Computed values

Crystal	Symmetry	Case	Method	Remark	Calculated band gap [eV]	lab value
trigonal Cd3Se2Te	No. 156	-	HSE	-	0.98	-
BaMnV2O8	C2/m	-	r2SCAN+U	-	2.32	-
CsTiVBr6	C2	-	HSE	-	2.30	-
monoclinic Rb2SrCl6	No. 12	-	HSE	-	4.20	-
Mg10Ga2TiV2O20	P1	no spin	r²SCAN	-	3.46	-
orthorhombic Yb2Co2SiC	No. 71	-	HSE	-	0.00	-
β-trisilicon tetranitride	-	[0001] axis strained uniaxially by -0.8%	HSE06@PBE	-	5.97	unstrained Si3N4 (amorphous): band gap 5.0 eV (298 K)
cubic LiScPtSn	No. 216	-	r²SCAN	-	0.97	-
triclinic C28H26N4O10S2	No. 2	-	r2SCAN+rVV10	-	2.04	-
Ba2ZrS4	I4/mmm	-	HSEsol	-	1.25	-
tetragonal K3TlCl4	No. 139	-	HSE	-	4.41	-
tetragonal CsIn4Br5	No. 139	-	HSE	-	2.23	-
BaZnAsH	P4/nmm	-	HSE	-	0.95	-
cubic VIr3	No. 221	under 3 GPa pressure	r²SCAN	-	0.00	-
C24H22Na2O12P4	P-1	-	HSE	-	3.78	-
monoclinic K(UO2)2(C2O4)2(OH)·2H2O	No. 11	-	r2SCAN+U	-	2.80	-
tetragonal TlOsO4	No. 88	-	HSE	-	1.11	-
rhombohedral Ca2Rh3Au	No. 166	-	r²SCAN	-	0.00	-
trigonal Sr3Mn2Cu2Sb4	No. 164	-	HSE	-	0.48	-
tetragonal Cs3Pa2O5F2	No. 139	-	HSE	-	0.64	-
orthorhombic K6ZnBi5	No. 59	-	HSE	-	0.00	-
trigonal AgMgRhF6	No. 163	-	r²SCAN	-	2.23	-
cubic NbCo4Pt	No. 216	-	HSE	-	0.00	-
monoclinic CuAsF5	No. 15	-	HSE	-	4.70	-
karrooite (magnesium dititanate)	-	-	GGA-PBEsol	-	2.83	band gap 3.6 eV (298 K)
triclinic C7H5Br2NO2	No. 2	-	optB88-vdW	-	2.65	-
orthorhombic Li9BiSb2	No. 71	-	r²SCAN	-	0.96	-
rhombohedral TmCuO2	No. 166	-	HSE	4f levels left out	3.97	-
cubic LuB6 (lutetium hexaboride)	No. 221	-	HSE	-	0.00	-
monoclinic RbAm2SbS8	No. 8	-	HSE	-	0.12	-
monoclinic Cu3ZrO4	No. 15	-	r²SCAN	-	0.74	-
trigonal CsKPuBr6	No. 163	-	HSE	-	2.26	-